trigonal HfSeS (P3m1), temperature: 300 by Boltzmann equation in r2SCAN+D4 => Tr(κL)/3 at room temperature from DFT (r2SCAN) and the Boltzmann transport equation 10.21 W m⁻¹ K⁻¹
orthorhombic TlNa3K2O4 (Pmc21), temperature: 300 by Boltzmann equation in r2SCAN => Tr(κL)/3 at room temperature from DFT (r2SCAN) and the Boltzmann transport equation 1.06 W m⁻¹ K⁻¹, r2SCAN BTE phonon thermal conductivity κph in the direction of poorest heat conduction at room temperature 0.87 W m⁻¹ K⁻¹, lattice thermal conductivity anisotropy ratio κ_max/κ_min at room temperature (BTE, r2SCAN) 1.44, mean fractional phonon linewidth ⟨Γ/ω⟩ at room temperature from r²SCAN 4.9 %, wave-like tunneling fraction of the lattice thermal conductivity at room temperature calculated with r2SCAN 39 %
orthorhombic CuNa2P (Cmcm), temperature: 300 by Boltzmann equation in r2SCAN => Tr(κL)/3 at room temperature from DFT (r2SCAN) and the Boltzmann transport equation 3.04 W m⁻¹ K⁻¹, smallest principal value of the lattice thermal conductivity tensor at room temperature calculated with the r²SCAN functional 2.46 W m⁻¹ K⁻¹, κL,max/κL,min (r2SCAN, 300 K) 1.6, mean fractional phonon linewidth ⟨Γ/ω⟩ at room temperature from r²SCAN 2.6 %, wave-like tunneling fraction of the lattice thermal conductivity at room temperature from the Boltzmann transport equation with r2SCAN 7 %
orthorhombic Ge2ON2 (Pbcn), temperature: 300 by Boltzmann equation in r2SCAN => Tr(κL)/3 at room temperature from DFT (r2SCAN) and the Boltzmann transport equation 20.90 W m⁻¹ K⁻¹
orthorhombic AgNa2KO2 (Pnnm) by Boltzmann equation in r2SCAN => Tr(κL)/3 at room temperature from DFT (r2SCAN) and the Boltzmann transport equation 2.71 W m⁻¹ K⁻¹
orthorhombic NbMg2BO6 (Pnma), temperature: 300, grain: 20 by Boltzmann equation in r2SCAN => Tr(κL)/3 at room temperature from DFT (r2SCAN) and the Boltzmann transport equation 7.83 W m⁻¹ K⁻¹, r2SCAN BTE phonon thermal conductivity κph in the direction of poorest heat conduction at room temperature 7.15 W m⁻¹ K⁻¹, lattice thermal conductivity anisotropy ratio κ_max/κ_min at room temperature (BTE, r2SCAN) 1.23, r2SCAN BTE mode-averaged phonon linewidth normalized by frequency at room temperature 1.3 %, wave-like tunneling fraction of the lattice thermal conductivity at room temperature from the Boltzmann transport equation with r2SCAN 7 %, lattice thermal conductivity κL at room temperature with 20 nm grains (r2SCAN) 3.3 W m⁻¹ K⁻¹
monoclinic Rb2GeS3 (C2/m), temperature: 300 by Boltzmann equation in r2SCAN => Tr(κL)/3 at room temperature from DFT (r2SCAN) and the Boltzmann transport equation 0.53 W m⁻¹ K⁻¹
monoclinic BiSr2SbO6 (P21/c), temperature: 300 by Boltzmann equation in r2SCAN => Tr(κL)/3 at room temperature from DFT (r2SCAN) and the Boltzmann transport equation 1.86 W m⁻¹ K⁻¹, r2SCAN BTE phonon thermal conductivity κph in the direction of poorest heat conduction at room temperature 1.79 W m⁻¹ K⁻¹, lattice thermal conductivity anisotropy ratio κ_max/κ_min at room temperature (BTE, r2SCAN) 1.08
tetragonal Th5Li2As2O8 (I4/mmm), temperature: 300 by Boltzmann equation in r2SCAN => Tr(κL)/3 at room temperature from DFT (r2SCAN) and the Boltzmann transport equation 7.69 W m⁻¹ K⁻¹, smallest principal value of the lattice thermal conductivity tensor at room temperature calculated with the r²SCAN functional 3.04 W m⁻¹ K⁻¹, κL,max/κL,min (r2SCAN, 300 K) 3.3, mean fractional phonon linewidth ⟨Γ/ω⟩ at room temperature from r²SCAN 1.6 %, wave-like tunneling fraction of the lattice thermal conductivity at room temperature from the Boltzmann transport equation with r2SCAN 5 %
BaBe2N2 (I4/mcm), temperature: 300 by Boltzmann equation in r2SCAN => Tr(κL)/3 at room temperature from DFT (r2SCAN) and the Boltzmann transport equation 13.20 W m⁻¹ K⁻¹
tetragonal LaCs5Te8 (I-4), temperature: 300 by Boltzmann equation in r2SCAN+rVV10 => Tr(κL)/3 at room temperature from DFT (r2SCAN) and the Boltzmann transport equation 0.23 W m⁻¹ K⁻¹
monoclinic ZnCsSb2 (P21/c), temperature: 300 by Boltzmann equation in r2SCAN => Tr(κL)/3 at room temperature from DFT (r2SCAN) and the Boltzmann transport equation 0.40 W m⁻¹ K⁻¹, r2SCAN BTE phonon thermal conductivity κph in the direction of poorest heat conduction at room temperature 0.26 W m⁻¹ K⁻¹, lattice thermal conductivity anisotropy ratio κ_max/κ_min at room temperature (BTE, r2SCAN) 2.16
rhombohedral TiNa2TeO6 (R3), temperature: 300 by Boltzmann equation in r2SCAN => Tr(κL)/3 at room temperature from DFT (r2SCAN) and the Boltzmann transport equation 5.90 W m⁻¹ K⁻¹
monoclinic ThLaN2Br (C2/m) by Boltzmann equation in r2SCAN+rVV10 => Tr(κL)/3 at room temperature from DFT (r2SCAN) and the Boltzmann transport equation 6.98 W m⁻¹ K⁻¹
Y2MgCBr4 (P-3m1), temperature: 300 by Boltzmann equation in r2SCAN+rVV10 => Tr(κL)/3 at room temperature from DFT (r2SCAN) and the Boltzmann transport equation 5.41 W m⁻¹ K⁻¹, κL,max/κL,min (r2SCAN+vdW, 300 K) 13.4, mean relative phonon linewidth at room temperature (dispersion-corrected r2SCAN) 2.0 %
orthorhombic Dy2OSe2 (Pnma), temperature: 300 by Boltzmann equation in r2SCAN => Tr(κL)/3 at room temperature from DFT (r2SCAN) and the Boltzmann transport equation 2.97 W m⁻¹ K⁻¹, smallest principal value of the lattice thermal conductivity tensor at room temperature calculated with the r²SCAN functional 1.41 W m⁻¹ K⁻¹, κL,max/κL,min (r2SCAN, 300 K) 3.7, mean fractional phonon linewidth ⟨Γ/ω⟩ at room temperature from r²SCAN 1.4 %, wave-like tunneling fraction of the lattice thermal conductivity at room temperature from the Boltzmann transport equation with r2SCAN 5 %
tetragonal ThLa2O4Te (P4/mmm), temperature: 300 by Boltzmann equation in r2SCAN => Tr(κL)/3 at room temperature from DFT (r2SCAN) and the Boltzmann transport equation 6.69 W m⁻¹ K⁻¹, wave-like tunneling fraction of the lattice thermal conductivity at room temperature from the Boltzmann transport equation with r2SCAN 2 %
orthorhombic ZnCaNI (Cmcm), temperature: 300 by Boltzmann equation in r2SCAN => Tr(κL)/3 at room temperature from DFT (r2SCAN) and the Boltzmann transport equation 6.25 W m⁻¹ K⁻¹
tetragonal SnO2 (I4/m), temperature: 300 by Boltzmann equation in r2SCAN => Tr(κL)/3 at room temperature from DFT (r2SCAN) and the Boltzmann transport equation 24.93 W m⁻¹ K⁻¹; vs experiment: SnO2 (P42/mnm): thermal conductivity 30.3 W/(m K) (ceramic, 311 K, 98% SnO2, bulk density 6.62 g/cm3)
orthorhombic Nb2MgO4 (Pmma), temperature: 300 by Boltzmann equation in r2SCAN => Tr(κL)/3 at room temperature from DFT (r2SCAN) and the Boltzmann transport equation 25.32 W m⁻¹ K⁻¹
orthorhombic Cu8Sr3BaO16 (Cmmm), temperature: 300 by Boltzmann equation in r2SCAN => Tr(κL)/3 at room temperature from DFT (r2SCAN) and the Boltzmann transport equation 10.71 W m⁻¹ K⁻¹, smallest principal value of the lattice thermal conductivity tensor at room temperature calculated with the r²SCAN functional 2.52 W m⁻¹ K⁻¹, κL,max/κL,min (r2SCAN, 300 K) 10.4, mean fractional phonon linewidth ⟨Γ/ω⟩ at room temperature from r²SCAN 1.8 %
trigonal Sn3Se2S4 (P-3m1), temperature: 300 by Boltzmann equation in r2SCAN+rVV10 => Tr(κL)/3 at room temperature from DFT (r2SCAN) and the Boltzmann transport equation 8.24 W m⁻¹ K⁻¹, r2SCAN BTE phonon thermal conductivity κph in the direction of poorest heat conduction at room temperature 0.50 W m⁻¹ K⁻¹, lattice thermal conductivity anisotropy ratio κ_max/κ_min at room temperature (BTE, r2SCAN) 24.10, r2SCAN BTE mode-averaged phonon linewidth normalized by frequency at room temperature 1.9 %, wave-like tunneling fraction of the lattice thermal conductivity at room temperature from the Boltzmann transport equation with r2SCAN 2 %
RaNbVN4 (I4mm), temperature: 300 by Boltzmann equation in r2SCAN => Tr(κL)/3 at room temperature from DFT (r2SCAN) and the Boltzmann transport equation 2.89 W m⁻¹ K⁻¹
orthorhombic CuLa2TlSe4 (Cmcm), temperature: 300 by Boltzmann equation in r2SCAN+rVV10 => Tr(κL)/3 at room temperature from DFT (r2SCAN) and the Boltzmann transport equation 0.58 W m⁻¹ K⁻¹